At the r²SCAN level, ThFeAsN (P4/nmm) (for T = 600 K) shows a median group velocity of heat-carrying phonons along the direction of lowest thermal conductivity of 1.7 km s⁻¹ and a median τ of heat-carrying phonons along the direction of lowest κ of 48 ps.
According to r2SCAN+rVV10, AlCrS₃ (Cmc2₁) (for T = 300 K) has a median v_g of heat-carrying phonons along the κ_max direction of 2.8 km s⁻¹ and a median relaxation time of heat-carrying phonons along the highest-κ direction of 24 ps.
At the r2SCAN+rVV10 level, BiInS3 (P21/m) (at 300 K) shows a median v_g of heat-carrying phonons along the κ_max direction of 1.3 km s⁻¹ and a median relaxation time of heat-carrying phonons along the highest-κ direction of 7.9 ps.
According to r²SCAN, Ta2Ni3S8 (Pbam) (at 300 K) has a median v_g of heat-carrying phonons along the κ_max direction of 2.4 km s⁻¹ and a median relaxation time of heat-carrying phonons along the highest-κ direction of 27 ps.
At the r²SCAN level, Bi2TeO6 (P21/c) (at 600 K) shows a median group velocity of heat-carrying phonons along the direction of lowest thermal conductivity of 1.1 km s⁻¹ and a median τ of heat-carrying phonons along the direction of lowest κ of 5.5 ps.
At the r2SCAN+rVV10 level, MnZrSe₄ (C2/m) (for T = 600 K) shows a median v_g of heat-carrying phonons along the κ_max direction of 2.0 km s⁻¹ and a median relaxation time of heat-carrying phonons along the highest-κ direction of 6.1 ps.
At the r²SCAN level, PrPS (Pnma) (for T = 300 K) shows a median v_g of heat-carrying phonons along the κ_max direction of 2.0 km s⁻¹ and a median relaxation time of heat-carrying phonons along the highest-κ direction of 13 ps.
At the r²SCAN level, KNb₃O₈ (Cmcm) (for T = 600 K) shows a median v_g of heat-carrying phonons along the κ_max direction of 2.5 km s⁻¹ and a median relaxation time of heat-carrying phonons along the highest-κ direction of 0.77 ps.
According to r2SCAN+U+rVV10, NiO₂ (R3̄m) (for T = 600 K) has a median v_g of heat-carrying phonons along the κ_max direction of 4.6 km s⁻¹ and a median relaxation time of heat-carrying phonons along the highest-κ direction of 12 ps.
According to r2SCAN+rVV10, Cu₂MoSe₄ (P4̄2m) (for T = 600 K) has a median group velocity of heat-carrying phonons along the direction of lowest thermal conductivity of 1.2 km s⁻¹ and a median τ of heat-carrying phonons along the direction of lowest κ of 17 ps.
According to r²SCAN, MgS₂O₇ (P1̄) (for T = 300 K) has a κ-weighted median phonon speed of 2.8 km s⁻¹.
At the r2SCAN+U level, CaCoSi₄O₁₀ (Ccce) (for T = 300 K) shows a κ-weighted median phonon speed of 2.0 km s⁻¹.
At the r2SCAN+U level, BaNi2V2O8 (R-3) (at 300 K) shows a median v_g of heat-carrying phonons along the κ_max direction of 2.1 km s⁻¹ and a median relaxation time of heat-carrying phonons along the highest-κ direction of 6.3 ps.
At the r2SCAN+rVV10 level, BiScS₂ (P1) (for T = 300 K) shows a median group velocity of heat-carrying phonons along the direction of lowest thermal conductivity of 1.5 km s⁻¹ and a median τ of heat-carrying phonons along the direction of lowest κ of 3.8 ps.
According to r²SCAN, orthorhombic CaBi₂Ta₂O₉ (for T = 300 K) has a median v_g of heat-carrying phonons along the κ_max direction of 1.6 km s⁻¹ and a median relaxation time of heat-carrying phonons along the highest-κ direction of 1.3 ps.
At the r2SCAN+U level, Na₂CoGeO₄ (Pmn2₁) (for T = 600 K) shows a median v_g of heat-carrying phonons along the κ_max direction of 2.6 km s⁻¹ and a median relaxation time of heat-carrying phonons along the highest-κ direction of 5.4 ps.